Crystal	System	Theory	Formation energy for EF in the middle of the band gap [eV]
orthorhombic Ag8GeS6	vacant silver site, 4a position (0.01, 0.02, 0), optimal growth conditions for forming this defect	r²SCAN with HSE06 band edges	0.26